First-principles data

RbAsF6 (R-3), holes / HSE06 + SOC (remark: The holes are so heavy that they may hop rather than move in bands, which the calculation assumes) / max. power factor/τ (T = 300 K): 6.3 ×10¹⁰ W/(m K² s) / max. power factor/τ (T = 600 K): 6.6 ×10¹⁰ W/(m K² s) / max. power factor/τ (T = 900 K): 5.9 ×10¹⁰ W/(m K² s)
Ba2Ca2Sb2F (I4/mmm) / r2SCAN+rVV10 / total m_s (with SOC): 0.97 μB per formula unit
MoPd4 (R-3m), (10-11) face, 4.7 Å thin film / r2SCAN+D3(BJ)-ATM (remark: doubtful) / electronic DOS in a window of about ±0.2 eV centered on the Fermi energy: 1.183 states/eV per atom
I4/mmm La2BiO2(101) on F-43m GaP(100) / r2SCAN+rVV10 / shortest interfacial contact distance: 1.91 Å / interface dipole potential: -2.92 eV
NiMn3Am4O12 (P-1) / r2SCAN+U / cell volume per atom: 11.6 Å³ per atom
KAgNpS3 (Cmcm) / r2SCAN and HSE06 / strongest IR peak position: 188 cm-1 / band strength A of the most intense IR absorption: 792 km/mol / total IR intensity: 1775 km/mol / wavenumber of the highest-lying longitudinal polar phonon: 293 cm-1
HgGaAlS3Se (P1), (010) plane strained biaxially by -2% / MVS / theoretical minimum vertical band gap: 2.748 eV
HfTiO4 (P-1), V_Hf, under the most favorable growth conditions for the defect / r2SCAN with HSE06 band edges / energy of formation for net charge +4 with the electron chemical potential at the VBM: 4.15 eV / energy of formation for net charge +3 with the electron chemical potential at the VBM: 4.02 eV / energy of formation for net charge +2 with the electron chemical potential at the VBM: 4.77 eV / energy of formation for net charge +1 with the electron chemical potential at the VBM: 5.55 eV / energy of formation for net charge -1 with the electron chemical potential at the VBM: 8.39 eV / energy of formation for net charge -2 with the electron chemical potential at the VBM: 10.47 eV
BaPd2GeSb (P4/nmm) / r2SCAN / cell volume per atom: 22.8 Å³ per atom
HfZrO4 (Pc), Sc_Hf-La_Zr complex, ordered mixed crystal / HSE06 / binding energy of the complex (energy cost of separating the pair) for Fermi level in the middle of the gap: -0.10 eV / binding energy of the complex (energy cost of separating the pair) for Fermi level at the conduction band minimum: -0.10 eV / binding energy of the complex (energy cost of separating the pair) for neutral pair from neutral constituents: 1.00 eV
Fe8Ni2Ge (C2/m) / r2SCAN / magnetization: 2.07 T / spin polarisation at the Fermi level: -48 %
TbH3 (Fm-3m) / HSE06 (remark: 4f levels left out) / theoretical bandgap energy: 0.00 eV
Sr2Ti2AsSbOF2 (I4mm), S_O, substitution level 1/4 / MACE-MPA-0 (machine-learned potential) / substitution energy: 3.65 eV
Zn2Ta2O7 (C2/m) / r2SCAN + SOC / VB spin splitting: 0.00 meV / valence-band linear Rashba/Dresselhaus spin-splitting coefficient: 0.00 eV Å / spin splitting Δ_CB: 0.00 meV / conduction-band spin-splitting coefficient α: 0.00 eV Å
BaMg3(CO3)4 (R32), Cl_O, Wyckoff position 9e at (0.87, 0, 0.5) / r2SCAN with HSE06 band edges / no. of unpaired e⁻ (charge +1): 0.00 / no. of unpaired e⁻ (charge 0): 1 / no. of unpaired e⁻ (charge -1): 0.00
Rb2Ag4S3 (C2/m), H_i, under the most favorable growth conditions for the defect / r2SCAN with HSE06 band edges / energy of formation for net charge +1 with the electron chemical potential at the VBM: 0.68 eV / energy of formation for net charge -1 with the electron chemical potential at the VBM: 2.25 eV
TaV3Mo8 (Cmmm) / r2SCAN / ε_2 at 0.5 eV excluding the intraband (Drude) term: 81 / ε_2 at 0.75 eV excluding the intraband (Drude) term: 51 / ε_2 at 1 eV excluding the intraband (Drude) term: 40 / ε_2 at 1.25 eV excluding the intraband (Drude) term: 39 / ε_2 at 1.5 eV excluding the intraband (Drude) term: 37 / ε_2 at 2 eV excluding the intraband (Drude) term: 28
Mn3VS6 (R3) / HSE06 / theoretical single-spin-channel band gap: 2.52 eV
AgPd2Te4 (Fd-3m) / r2SCAN+rVV10 / density of states at the Fermi level: 0.59 per eV per atom
AlN, Sc_Al-C_N complex / HSE06 (remark: C_N–Sc_Al(+4) may not be converged; shallow levels aren't counted) / highest stable charge state: 4 e
Sn(SO4)2 (P21/c) / r2SCAN / average QTAIM charge of Sn: 2.76 e / average QTAIM charge of S: 4.08 e / average QTAIM charge of O: -1.37 e
Rb2PdTe2 (Immm) / r2SCAN (remark: doubtful) / static ε_r: 9.8
Zr3Ti3CoAs2 (P-62m) / r2SCAN / ε_2 at 3 eV excluding the intraband (Drude) term: 20 / ε_2 at 5 eV excluding the intraband (Drude) term: 9.4
MnAu (P4/mmm), (100) face, outermost layer Mn, subsurface Au / r2SCAN / electron work function: 3.53 eV